1. lithium azide (R-3m), under +2.25% shear between [0001] and [1-100]: DFT-PBEsol lowest optical phonon at the zone centre (negative if imaginary) 107.3 cm⁻¹, mean electronic relative permittivity 2.835, long-wavelength refractive index (mean over directions) 1.684
2. YTaAs (I4/mmm), +1.5% biaxial strain in the (001) plane: HSEsol lowest optical phonon at the zone centre (negative if imaginary) 124.0 cm⁻¹
3. FrCdCl3 (Pm-3m), under +2.25% shear between [110] and [001]: SG4 lowest optical phonon at the zone centre (negative if imaginary) 43.38 cm⁻¹, mean electronic relative permittivity 3.641, long-wavelength refractive index (mean over directions) 1.908
4. Sr2H3Br (P-3m1): DFT-r2SCAN lowest optical phonon at the zone centre (negative if imaginary) 87.38 cm⁻¹, mean electronic relative permittivity 3.889, long-wavelength refractive index (mean over directions) 1.972
5. MgCd2HgTe4 (P3m1): DFT-r2SCAN lowest optical phonon at the zone centre (negative if imaginary) 20.32 cm⁻¹, mean lattice thermal conductivity at 300 K 2.120 W/(m K), lattice thermal conductivity across the c axis at 300 K 2.413 W/(m K), mean lattice thermal conductivity at 300 K with a single isotope of each element 2.152 W/(m K)
6. WMoPt2 (Pmmm): DFT (LDA) lowest optical phonon at the zone centre (negative if imaginary) 101.5 cm⁻¹
7. Mg2Y6Ga3Si (I4mm): MACE-MPA-0 (machine-learned potential) lowest optical phonon at the zone centre (negative if imaginary) 61.36 cm⁻¹
8. Zr2MoPt (Fm-3m): DFT (LDA) lowest optical phonon at the zone centre (negative if imaginary) 148.5 cm⁻¹
9. cubic perovskite CsHgCl3: DFT-HSE06 lowest optical phonon at the zone centre (negative if imaginary) 36.81 cm⁻¹
10. TeS2 (R-3m), -2% biaxial strain in the (0001) plane: PET-OMAD-S+D3(BJ) (machine-learned potential) (remark: doubtful: it relaxed to a cell whose proportions differ from the given one's by over 8%) lowest optical phonon at the zone centre (negative if imaginary) 123.1 cm⁻¹
11. Ca2PtNi3 (R-3m): PET-OMat-S (machine-learned potential) lowest optical phonon at the zone centre (negative if imaginary) 118.7 cm⁻¹
12. Al2In2PAs3 (C2/m): DFT-r2SCAN lowest optical phonon at the zone centre (negative if imaginary) 59.93 cm⁻¹
13. Sc2NiAl (P4/mmm), same cell size and shape as Sc2NiIn: DFT-PBEsol lowest optical phonon at the zone centre (negative if imaginary) 123.8 cm⁻¹
14. Ta3Ge4Si2 (C222): DFT-PBEsol lowest optical phonon at the zone centre (negative if imaginary) 85.59 cm⁻¹, electron-phonon coupling constant λ 0.614, electrons' mean free path at 300 K 4.891 nm
15. magnesium gallium selenide (R-3m): rev-vdW-DF2 lowest optical phonon at the zone centre (negative if imaginary) 32.79 cm⁻¹
16. Se2O (C2): MACE-MPA-0+D3(BJ) (machine-learned potential) lowest optical phonon at the zone centre (negative if imaginary) 66.29 cm⁻¹
17. magnesium aluminate spinel (Fd-3m), +2% uniaxial deformation along [110]: DFT-r2SCAN lowest optical phonon at the zone centre (negative if imaginary) 259.0 cm⁻¹, mean electronic relative permittivity 2.910, long-wavelength refractive index (mean over directions) 1.706; vs lab value: unstrained MgAl2O4 (Fd-3m): electronic permittivity 3 (square of refractive index); unstrained MgAl2O4 (spinel, Fd-3m): refractive index 1.727 (single crystal, at 589 nm)
18. InSnS3 (P-31m), same cell size and shape as InGeS3: r2SCAN+D3(BJ) lowest optical phonon at the zone centre (negative if imaginary) 51.14 cm⁻¹
19. Ag3SO4F (P-43m): SevenNet-0 (machine-learned potential) lowest optical phonon at the zone centre (negative if imaginary) 30.20 cm⁻¹
20. Ta2FeCoPd4 (Cmmm): DFT-PBEsol lowest optical phonon at the zone centre (negative if imaginary) 73.18 cm⁻¹
21. NpPt2 (Fd-3m): DFT-PBEsol lowest optical phonon at the zone centre (negative if imaginary) 51.28 cm⁻¹
22. orthorhombic tin selenide (Pnma), +1.6% uniaxial deformation along [100], cell otherwise fixed: rVV10 lowest optical phonon at the zone centre (negative if imaginary) 20.77 cm⁻¹
23. FeCo4 (R-3m): MEAM (force field) lowest optical phonon at the zone centre (negative if imaginary) 192.9 cm⁻¹
24. MgCdO2 (R-3m): DFT-PBEsol lowest optical phonon at the zone centre (negative if imaginary) 154.3 cm⁻¹, mean electronic relative permittivity 4.751, long-wavelength refractive index (mean over directions) 2.180